DFT results

compound	symmetry	theory	calculated minimum direct energy gap [eV]	median of the energy distribution of optical transitions [eV]
tetragonal HgCs₂Te₂	I4/mmm	evGW0@r²SCAN	3.652	6.985